ordered BiSbS$_{0.5}$Te$_{2.5}$ (space group P2/m, No. 10), 2D sheet, 2 layers by r2SCAN+rVV10 -> computed E$_g$^dir 0.668 eV
GaNiSrZn$_2$ (space group P4/mmm, No. 123) by r2SCAN -> avg. Bader charge (Sr) 1.33 e, avg. Bader charge (Ni) -0.70 e, avg. Bader charge (Zn) -0.18 e, avg. Bader charge (Ga) -0.26 e
Ag$_2$Br$_9$MgRb$_3$ (space group P$\bar{3}$m1, No. 164) by r2SCAN+rVV10 -> mean Bader basin volume V$_{Bader}$ of Rb 29.5 Å^3, mean Bader basin volume V$_{Bader}$ of Ag 16.7 Å^3, mean Bader basin volume V$_{Bader}$ of Mg 5.8 Å^3, mean Bader basin volume V$_{Bader}$ of Br 36.2 Å^3
ordered SrCu$_2$Sn$_{1.5}$Ge$_{0.5}$ (space group P$\bar{4}$m2, No. 115) by r2SCAN -> plasma frequency 5.38 eV, root-mean-square Fermi velocity 7.89 ×10⁵ m/s, λ × ρ$_0$ 13.8 ×10⁻¹⁶ Ω m², ħω_p,min 4.24 eV, highest plasma frequency ω$_p$ in any direction 5.87 eV, figure of merit ρλ along the optimal transport axis 11.5 ×10⁻¹⁶ Ω m²
CdGeO$_3$ perovskite (space group Pnma, No. 62) by r2SCAN -> number of 2p electrons per oxygen atom in filled states 5.1, O 2p-band center vs. VBM (occupied states) -2.69 eV
N$_2$Sr (space group I4/mmm, No. 139) by r2SCAN -> coefficient of thermal expansion (CTE) in the a direction at 300 K 22.0 ppm/K, coefficient of linear thermal expansion (CLTE) parallel to b at 300 K 22.0 ppm/K, linear thermal expansion coefficient along the c axis at 300 K 9.5 ppm/K
RbAgPuTeSe2 (space group P21/m) by r2SCAN+rVV10 -> spontaneous magnetization 0.27 T, DOS spin polarization at E$_F$ 85 %
amorphous Ti-Ta-La-O (cation ratio Ti:Ta:La = 63:24:13) by r2SCAN+rVV10 (remark: a learned potential made the glass) -> harmonic c$_V$ at 500 K 0.540 J/g·K, harmonic c$_V$ at 600 K 0.560 J/g·K
face-centered cubic Pt, -2.4% uniaxial strain along [001] by MN15-L -> near-Fermi-level density of states (DOS, window half-width ≈ 0.2 eV) 1.713 states/eV per atom, Fermi velocity averaged over the Fermi surface 4.250 10⁵ m/s
Ge, Na$_{i}$ diffusion, diamond-cubic, q=+1 by HSE06 -> migration barrier in all three dimensions 0.97 eV
Ba$_3$LaO$_4$ (space group Pmn2$_1$, No. 31) by r2SCAN -> avg. Bader charge (Ba) 1.30 e, avg. Bader charge (La) 1.96 e, avg. Bader charge (O) -1.46 e
Sc2S3 (space group P-1), P on S's site, site 2i at 0.01 0.71 0.88 by r2SCAN with HSE06 band edges -> number of unpaired electrons in the +1 charge state 0.00, number of unpaired electrons in the 0 charge state 1, number of unpaired electrons in the -1 charge state 0.00